## Co3Ir5 (C2/c)
DFT (r2SCAN) results
unit-cell volume: 420.5 Å³
number of formula units Z: 4

## ErNiRu (#74)
DFT (r2SCAN) results
unit cell volume: 191.5 Å³
number of formula units Z: 4

## As2Sb2Se3Te3 (#6)
SG4 results
cell volume: 255.3 Å³
number of atoms in the cell: 10
volume per atom: 25.53 Å³

## Sb4NCl (#156)
rev-vdW-DF2 results
unit cell volume: 292.6 Å³
number of formula units Z: 2

## CrFeBr4 (Cm)
rev-vdW-DF2 results
unit cell volume (Z = 2): 299.9 Å³

## Ba2BiPuO6 (#12)
r²SCAN+U results
cell volume V: 338.8 Å³
number of atoms in the cell: 20
volume per atom: 16.94 Å³

## ScGeSb (P4/nmm)
DFT (PBEsol) results
unit-cell volume: 124.8 Å³
number of formula units Z: 2
volume per atom: 20.80 Å³

## In2Al6AsPSb6 (#8)
DFT (PBEsol) results
cell volume: 912.1 Å³
number of formula units Z: 2

## CaZrO3 (#140)
DFT (r2SCAN) results
cell volume V: 264.4 Å³
number of atoms in the cell: 20

## A15 V3Sn
hybrid DFT (HSE06) results
unit cell volume: 118.4 Å³
number of formula units Z: 2

## Sr12Ag2MgIn (#65)
DFT (PBEsol) results
remark: doubtful: it relaxed to a cell whose proportions differ from the given one's by over 8%
unit cell volume (32 atoms): 1322 Å³

## NaSO4 (#2)
DFT (r2SCAN) results
volume of the conventional unit cell: 153.0 Å³
number of formula units Z: 2
volume per atom: 12.75 Å³

## Ca2CdO3 (#71)
r²SCAN+D3(BJ)-ATM results
cell volume (Z = 2): 170.0 Å³

## Pb2Sn3HgTe6 (#12)
DFT (r2SCAN) results
cell volume V (24 atoms): 780.5 Å³
volume per atom: 32.52 Å³

## PbHfO3 (#160)
DFT (PBE) results
volume of the unit cell (hexagonal axes, 15 atoms): 219.1 Å³

## Mg2Cd4TeSe5 (#1)
DFT (PBEsol) results
conventional cell volume: 342.3 Å³
number of atoms in the cell: 12